First-principles data

| crystal | symmetry | case | method | remark | result |
|---|---|---|---|---|---|
| C10H8N2O4 | No. 15 | - | DFT-HSE06 | - | calculated lowest direct bandgap 3.70 eV; calculated band-gap energy (incl. SOC) 3.66 eV |
| MgVO(AsO4) | P212121 | - | DFT-r2SCAN | - | calculated electronic band gap 0.9 eV |
| Ge6La2Zn | No. 64 | - | DFT-r2SCAN | - | partial DOS of La 5d states at EF per eV and La atom 0.50; partial DOS of La 4f states at EF per eV and La atom 0.11; partial DOS of Zn 3d states at EF per eV and Zn atom 0.014; partial DOS of Ge 4s states at EF per eV and Ge atom 0.037; partial DOS of Ge 4p states at EF per eV and Ge atom 0.23 |
| Sn3S4Se2 | C2/m | - | DFT (LDA) | doubtful: it includes the strain energy of another functional's geometry | formation energy from the elements -0.4 eV per atom |
| HgIn2S4 | Fd-3m | at 300 K | DFT-r2SCAN | - | lattice thermal conductivity 1.6 W/(m K); lattice thermal conductivity without isotope scattering 1.6 W/(m K); lattice thermal conductivity at a crystallite size of 100 nm 1.3 W/(m K); lattice thermal diffusivity 0.99 mm²/s; ρc_v 1.64 MJ/(m³ K); heat-capacity-weighted anharmonic linewidth (% of frequency) 3.9 |
| AlGa2Ir2NiZr3 | No. 38 | - | DFT-r2SCAN | - | reflectance trough wavelength 560 nm; R at the reflectance dip 51 % |
| Pt7ScSi2 | No. 139 | - | DFT-r2SCAN | - | D_calc 15.63 g/cm³; energy above the convex hull of competing phases 2 meV per atom; cohesive energy 6.25 eV per atom; DOS at EF 0.26 per eV per atom |
| ordered Ba0.5Sr0.5Al2 | No. 44 | - | DFT-r2SCAN | - | partial DOS of Ba 5d states at EF per eV and Ba atom 0.12; partial DOS of Sr 4d states at EF per eV and Sr atom 0.093; partial DOS of Al 3p states at EF per eV and Al atom 0.10 |
| Ba2Ni5Si4 | No. 12 | - | DFT-r2SCAN | - | density of states at the Fermi energy 0.48 per eV per atom |
| In2MnS2Se2 | No. 5 | - | r2SCAN+rVV10 and PBEsol+U | - | C11 72.8 GPa; C12 30.9 GPa; C13 12.3 GPa; C22 49.5 GPa; C23 27.5 GPa; C33 54.8 GPa |
| PdSSn | No. 29 | hole carriers | r2SCAN+SOC | The undoped crystal's own electrons and holes change the coefficient by 10 μV/K or more up to 10¹⁹ per cm³ at 300 K, up to 10²⁰ at 600 K and up to 10²⁰ at 900 K, and the second set's often at heavier doping and lower temperature too. Those values, of which some even have their sign reversed, hang on the gap, and on giving electrons and holes the same relaxation time. r2SCAN usually makes a gap too narrow. HSE06 gives these bands a gap of 0.33 eV | maximum power factor divided by relaxation time at 300 K 20 ×10¹⁰ W/(m K² s); maximum power factor divided by relaxation time at 600 K 47 ×10¹⁰ W/(m K² s); maximum power factor divided by relaxation time at 900 K 61 ×10¹⁰ W/(m K² s) |
| EuP2Zr | No. 166 | - | DFT-r2SCAN | - | europium 5d occupation number per atom 1.9; europium 4f occupation number per atom 6.7; DOS-weighted average of E − EF over occupied Eu 4f states -0.30 eV; zirconium 4d occupation number per atom 2.8; phosphorus 3p occupation number per atom 3.8; DOS-weighted average of E − EF over occupied P 3p states -2.71 eV |
| Bi6O16P2Ti | No. 5 | - | r2SCAN shifted to the HSE06 gap | - | zero-frequency electronic refractive index 2.15; high-frequency dielectric constant 4.63; refractive index at a wavelength of 589 nm 2.21; long-wavelength Δn 0.058; 589 nm birefringence 0.066; Abbe value 27 |
| AlAuNb2 | No. 139 | - | DFT-r2SCAN | - | density of states at the Fermi energy 0.66 per eV per atom |
| Ta3CoB4 | Pmmn | - | DFT-r2SCAN | the magnetic order is undecided | total magnetic moment per atom 0.0 μB per atom |
| LuMo4Na5O16 | No. 88 | - | DFT-r2SCAN | - | Mo NQCC (absolute value) 3.99 MHz; position of the highest-frequency peak in the molybdenum NQR spectrum 1.19 MHz |
| MgV6O14(OH)2·2H2O | P1 | - | r2SCAN+U | - | convex hull distance ΔE_hull 27 meV per atom; D_calc 2.97 g/cm³ |
| RbK2ZnH5 | I4/mcm | - | r2SCAN shifted to the HSE06 gap | - | zero-frequency electronic refractive index 1.68; high-frequency dielectric constant 2.82; refractive index at a wavelength of 589 nm 1.72; long-wavelength Δn 0.020; 589 nm birefringence 0.022; Abbe value 24 |
| diopside (calcium magnesium disilicate) | No. 15 | Ca–Mg antisite pair, charge: 0 | DFT-r2SCAN | - | energy required to interchange two atoms on nearby lattice sites 1.51 eV |
| CaPd12Y3 | No. 123 | - | DFT-r2SCAN | - | interband imaginary permittivity ε″ at 0.5 eV 18; interband imaginary permittivity ε″ at 0.75 eV 4.2; interband imaginary permittivity ε″ at 1 eV 5.1; interband imaginary permittivity ε″ at 1.25 eV 15; interband imaginary permittivity ε″ at 1.5 eV 14; interband imaginary permittivity ε″ at 2 eV 13 |
| O16SeSr2TeV4 | No. 12 | P = 3 GPa | DFT-PBEsol | - | average electron effective mass 1.18 m_0 |
| ordered Sc0.2In0.8N | No. 156 | - | DFT-r2SCAN | - | total magnetic moment per atom 0.0 μB per atom |
| Ge5Si2C | P3m1 | +1.5% uniaxial strain along [11-20] | SevenNet-0 (machine-learned potential) | - | lowest optical phonon frequency at Γ (imaginary shown as negative) 48.18 1/cm |
| Na2AgSb | Cmcm | at 300 K | r2SCAN+rVV10 | - | phonon thermal conductivity in the a direction inside one 100 nm grain 0.81 W/(m K); lattice thermal conductivity along the b axis within a single 100 nm grain 0.82 W/(m K); intragrain lattice thermal conductivity along c for a grain size of 100 nm 1.5 W/(m K) |
| Bi2CdO6 | No. 162 | - | DFT-r2SCAN | - | total magnetic moment per atom 0.0 μB per atom |
| Co2FeNi2Pt | No. 8 | 2/2 superlattice | EAM (force field) | - | mean atomic volume 11 A^3/atom |
| Ba2Cr2CuF14Mg | No. 15 | - | r2SCAN+U | - | spin splitting between the valence band edges 1.51 eV; E_CBM(opposite spin) − E_CBM 2.52 eV |
| AgCuAl2O4 | P-6m2 | Er on Ag's site | r2SCAN with HSE06 band edges | further charges may be stable | zero-phonon line for electron capture in charge state +2 1.24 eV; reorganization energy for electron capture by the q = +2 defect 0.28 eV; mean phonon energy Eph for capture of an electron by the +2 charge state 86 meV; lower bound on the Huang–Rhys factor S for electron capture in charge state +2 3.3; classical barrier height Eb for radiationless electron capture at defect charge +2 0.82 eV; emission peak energy for radiative electron capture in charge state +2 0.96 eV |
| Li6Mn5O10 | No. 8 | - | r2SCAN+U shifted to the HSE06 gap | - | calculated absorption onset energy minus bandgap 0.12 eV; E_onset (direct absorption, α = 10/μm) 2.31 eV; absorption coefficient at 589 nm from direct transitions 0.00 per μm; ideal PCE at 0.5 μm absorber thickness (direct transitions only) 12.6 % |
| bilayer with SnSb2Te4 on top of SnSe2 | - | - | r2SCAN+rVV10 | unreliable, as it has next to no gap | Eb 14.04 meV/Å^2; interlayer spacing 3.508 Å; interface dipole Δ -0.189 eV |
| BaGaNdO4 | No. 19 | V_{Ba} | r2SCAN with HSE06 band edges | further charges may be stable | zero-phonon line for electron capture in charge state -1 4.27 eV; reorganization energy for electron capture by the q = -1 defect 1.22 eV; mean phonon energy Eph for capture of an electron by the -1 charge state 48 meV; lower bound on the Huang–Rhys factor S for electron capture in charge state -1 25.5; classical barrier height Eb for radiationless electron capture at defect charge -1 1.92 eV; emission peak energy for radiative electron capture in charge state -1 3.06 eV |
| Ni8Ir18Au | Immm | dilute Au solute | DFT-r2SCAN | with the Au on Ir | enthalpy of solution of the dopant 1.26 eV; dopant solution energy at the solubility limit 1.26 eV; change in supercell volume induced by a single dopant atom 3.2 Å³ |